According to LDA, a neutral titanium-on-hafnium antisite defect (next to 3 S and 3 Se) in Hf2Ti2SSe7 in P3m1, #156 (36-atom supercell) has an electronic DOS in a window of about ±0.4 eV centered on the Fermi energy of 0.335 states/eV per atom.
According to LDA, ScHfPd4Ga2 in P-6m2, #187 has an electronic DOS in a window of about ±0.4 eV centered on the Fermi energy of 0.542 states/eV per atom.
At the mBEEF level, a nitrogen-for-carbon substitution in Nb4InC2Se in P-6m2, #187 (doped with 25% nitrogen) shows an electronic DOS in a window of about ±0.4 eV centered on the Fermi energy of 0.452 states/eV per atom.
At the r2SCAN level, Ba2Au3Zn4Ge in P-4m2 shows an electronic DOS in a window of about ±0.4 eV centered on the Fermi energy of 0.434 states/eV per atom.
At the rev-vdW-DF2 level, Ti2AsPSe8 in C2/m, #12 shows an electronic DOS in a window of about ±0.4 eV centered on the Fermi energy of 0.426 states/eV per atom.
At the r2SCAN level, Zr5Se8 in R-3m, #166 (in the Zr5S8 lattice) shows an electronic DOS in a window of about ±0.4 eV centered on the Fermi energy of 0.367 states/eV per atom.
According to PBEsol, In2B4N3P3 in C222, #21 has an electronic DOS in a window of about ±0.4 eV centered on the Fermi energy of 0.222 states/eV per atom.
At the HSE03 level, Sn2GeSi in Cm, #8 (remark: doubtful: the average over energy may be far from the value at the Fermi level itself, and can even change the other way) shows an electronic DOS in a window of about ±0.4 eV centered on the Fermi energy of 0.026 states/eV per atom.
According to HSE06, Sc3Si in Pm-3m has an electronic DOS in a window of about ±0.4 eV centered on the Fermi energy of 1.252 states/eV per atom.
At the HSE06 level, Hf3AuN in Pm-3m shows an electronic DOS in a window of about ±0.4 eV centered on the Fermi energy of 0.392 states/eV per atom, a G_Hill of 103.9 GPa, a VRH Young's modulus of 262.4 GPa, a C11 of 360.9 GPa, a C12 of 96.66 GPa and a C44 of 88.38 GPa.
According to rev-vdW-DF2, TaSn3S2Se6 in P3m1, #156 (at 3 GPa) has an electronic DOS in a window of about ±0.4 eV centered on the Fermi energy of 0.232 states/eV per atom.
At the r²SCAN+D3(BJ)+SOC level, an arsenic-for-sulfur substitution (site 6 of 6) in NbSnS3Se in P3m1, #156 (1 out of 18) shows an electronic DOS in a window of about ±0.4 eV centered on the Fermi energy of 0.327 states/eV per atom.
According to r2SCAN, Y2PtAl in Amm2, #38 has an electronic DOS in a window of about ±0.4 eV centered on the Fermi energy of 0.850 states/eV per atom.
According to PBEsol, Sr2Au in I4/mcm, #140 has an electronic DOS in a window of about ±0.4 eV centered on the Fermi energy of 0.789 states/eV per atom.
According to HSE06, Fe5Ni4Si3 in Imm2, #44 (67% unlike-species pairs, Imm2 ordering) has an electronic DOS in a window of about ±0.4 eV centered on the Fermi energy of 0.276 states/eV per atom, a spin polarization near the Fermi level of -9.27 % and a highest spin moment of any atom of 3.288 μ_B.
At the HSE06 level, ZrIrCuAl in P-43m, #215 shows an electronic DOS in a window of about ±0.4 eV centered on the Fermi energy of 0.439 states/eV per atom.
At the BEEF-vdW level, Mg8Pt4Pd2ZnCu in P2/m shows an electronic DOS in a window of about ±0.4 eV centered on the Fermi energy of 0.351 states/eV per atom.
At the HSE06 level, HfZrCu2Ga2 in P-6m2, #187 (2/2 SL) shows an electronic DOS in a window of about ±0.4 eV centered on the Fermi energy of 0.512 states/eV per atom.
At the r2SCAN level, a neutral Zr vacancy (14-fold site) in Zr3Mn2Au in P4/mmm (24-atom cell) shows an electronic DOS in a window of about ±0.4 eV centered on the Fermi energy of 0.937 states/eV per atom, a spin polarization near the Fermi level of -27.49 %, a total spin moment per cell of 17.59 μ_B and a highest spin moment of any atom of 3.270 μ_B.
At the HSE06+D3(BJ) level, an arsenic-for-sulfur substitution (next to 1 Hf and 2 Sn) in Hf2NbSnS8 in P2/m, #10 (1 out of 16) shows an electronic DOS in a window of about ±0.4 eV centered on the Fermi energy of 0.141 states/eV per atom.
According to HSE06, a silicon-for-aluminum substitution in SrNiAl2 in Cmcm, #63 (1 out of 16) has an electronic DOS in a window of about ±0.4 eV centered on the Fermi energy of 0.382 states/eV per atom.
At the PBEsol level, La3Au8In3 in C2/m, #12 shows an electronic DOS in a window of about ±0.4 eV centered on the Fermi energy of 0.522 states/eV per atom.
According to AM05, Cs2K2Cu3Ag in Pmm2, #25 has an electronic DOS in a window of about ±0.4 eV centered on the Fermi energy of 0.384 states/eV per atom and a formation energy referenced to the Pmm2 phases of Cs4Cu3Ag and K4Cu3Ag of 11.66 meV per atom.
At the TASK level, a neutral carbon interstitial in BaMgIn3 in I4mm, #107 (25-atom supercell) shows an electronic DOS in a window of about ±0.4 eV centered on the Fermi energy of 0.349 states/eV per atom.
According to PBEsol, BaPtGa in P2_13, #198 has an electronic DOS in a window of about ±0.4 eV centered on the Fermi energy of 0.615 states/eV per atom, a G_Hill of 11.72 GPa, a VRH Young's modulus of 32.93 GPa, a C11 of 70.85 GPa, a C12 of 51.38 GPa and a C44 of 13.26 GPa.
According to r2SCAN, Au8AgSn2 in C2/m, #12 (-1% axial strain in the [100] direction) has an electronic DOS in a window of about ±0.4 eV centered on the Fermi energy of 0.277 states/eV per atom.
According to rev-vdW-DF2, TaCu2Al in Cmmm, #65 has an electronic DOS in a window of about ±0.4 eV centered on the Fermi energy of 0.501 states/eV per atom.
At the WC level, Fe5Co6Ga in Cmmm, #65 (strained +0.75% in shear between [001] and [010]) shows an electronic DOS in a window of about ±0.4 eV centered on the Fermi energy of 0.778 states/eV per atom, a spin polarization near the Fermi level of -57.44 % and a highest spin moment of any atom of 2.741 μ_B.
At the r2SCAN level, a hafnium-for-titanium substitution (next to 2 Al and 10 Ti) in Ti8Al in I4/mmm, #139 (1 out of 24) shows an electronic DOS in a window of about ±0.4 eV centered on the Fermi energy of 1.215 states/eV per atom.
According to r2SCAN, La2ZrTiSi2 in P-4m2, #115 has an electronic DOS in a window of about ±0.4 eV centered on the Fermi energy of 1.111 states/eV per atom and a formation energy referenced to the P4/nmm phases of LaZrSi and LaTiSi of 6.151 meV per atom.
According to PBEsol, YNiIn in Pnma, #62 has an electronic DOS in a window of about ±0.4 eV centered on the Fermi energy of 0.634 states/eV per atom and a relative energy vs. the P-62m polymorph of 21.76 meV per atom.
At the r²SCAN+rVV10 level, a neutral V-on-Mo antisite (site 1 of 4) in V3Mo5N8 in P2/m (32-atom cell) shows an electronic DOS in a window of about ±0.4 eV centered on the Fermi energy of 0.323 states/eV per atom.